According to DFT (PBEsol), orthorhombic tungsten monophosphide has a conventional cell volume of 114.2 Å³, a number of formula units Z of 4 and a volume per atom of 14.27 Å³.

At the HSE06 hybrid DFT level, tetragonal Sr4ZnMg (P4/mmm) shows a conventional cell volume of 246.6 Å³, a number of formula units Z of 1 and a volume per atom of 41.09 Å³.

According to revPBE+D3(BJ), rock-salt HgO (Fm-3m) has a conventional cell volume (Z = 4) of 117.3 Å³.

At the r2SCAN meta-GGA level, hexagonal La3RhIn2Al3 (P-62m) shows a conventional cell volume (Z = 1) of 223.0 Å³.

At the r2SCAN+rVV10 level, K2AgInP2 (Ibam) shows a conventional cell volume (24 atoms) of 598.1 Å³.

At the r2SCAN meta-GGA level, orthorhombic Ni3Ag3Al2 (Pmm2) shows a conventional cell volume of 110.1 Å³ and a number of atoms in the cell of 8.

At the r2SCAN meta-GGA level, hexagonal Ta2WVP4 (P-6m2) shows a conventional cell volume (8 atoms) of 118.7 Å³ and a volume per atom of 14.83 Å³.

At the r2SCAN meta-GGA level, hexagonal Sc2TcRu3 (P63/mmc) shows a conventional cell volume (12 atoms) of 195.4 Å³.

According to r2SCAN meta-GGA, cubic NiOsSi (F-43m) has a conventional cell volume (12 atoms) of 162.4 Å³.

According to r2SCAN meta-GGA, Zn18TaW17N36 (P-6m2) has a conventional cell volume (Z = 1) of 709.9 Å³.

At the MACE-MPA-0 (machine-learned potential) level, orthorhombic Sc6HfZr (Pmm2) shows a conventional cell volume of 186.2 Å³ and a number of atoms in the cell of 8.

According to r2SCAN+D3(BJ), monoclinic WMo2S2Se4 (Cm) has a conventional cell volume of 353.6 Å³ and a number of atoms in the cell of 18.

According to DFT (PBEsol), monoclinic PbSn5Te6 (C2/m) has a conventional cell volume of 754.7 Å³ and a number of formula units Z of 2.

At the HSE06 hybrid DFT level, trigonal In3AlNAs3 (P3m1) shows a conventional cell volume (8 atoms) of 188.3 Å³ and a volume per atom of 23.54 Å³.

At the r2SCAN meta-GGA level, rhombohedral AgAlS2 (silver aluminum disulfide) (R-3m) shows a conventional cell volume (hexagonal axes, Z = 3) of 235.8 Å³ and a volume per atom of 19.65 Å³.

At the MACE-MPA-0 (machine-learned potential) level, orthorhombic KNaTaNbO6 (Pmmm) shows a conventional cell volume of 129.8 Å³ and a number of formula units Z of 1.

According to Stillinger-Weber (force field), monoclinic ZnCd3SSeTe2 (Pm) has a conventional cell volume of 228.1 Å³ and a number of formula units Z of 1.

At the HSE06 hybrid DFT level, monoclinic Ca3BeGe6 (Pm) shows a conventional cell volume of 226.1 Å³ and a number of formula units Z of 1.

According to GFN1-xTB (tight binding), trigonal Ge3Si5 (P3m1) has a conventional cell volume of 182.8 Å³ and a number of formula units Z of 1.

According to DFT (PBEsol), tetragonal TiRu4Al3 (P4/mmm) has a conventional cell volume (8 atoms) of 107.4 Å³.

At the HSEsol level, monoclinic Pb11InSn4Te16 (Cm) shows a conventional cell volume of 2080 Å³ and a number of atoms in the cell of 64.

At the DFT (PBE) level, monoclinic SrCa2Br6 (C2/m) shows a conventional cell volume (18 atoms) of 704.9 Å³.

At the DFT-LDA level, Pb2SeTe (Pmn21) (remark: doubtful) shows a conventional cell volume of 244.1 Å³ and a number of formula units Z of 2.

According to r2SCAN meta-GGA, monoclinic Sr3IrO6 (C2/m) has a conventional cell volume (20 atoms) of 298.0 Å³.